First-principles data

Formula; Symmetry; Functional; Result
Cu3Se2O6Cl2; C2/m; r²SCAN+U+rVV10; "electron occupation of the 3d subshell per copper atom 9.2; centroid of the occupied Cu 3d PDOS (E_VBM = 0) -3.30 eV; electron occupation of the 4p subshell per selenium atom 2.1; centroid of the occupied Se 4p PDOS (E_VBM = 0) -5.13 eV; electron occupation of the 3p subshell per chlorine atom 5.6; centroid of the occupied Cl 3p PDOS (E_VBM = 0) -1.33 eV"
PdGdGe; Pmmn; r²SCAN; "electron occupation of the 4s subshell per germanium atom 1.4; band center ε_4s − EF of occupied Ge states -8.84 eV; electron occupation of the 4p subshell per germanium atom 3.0; band center ε_4p − EF of occupied Ge states -2.82 eV"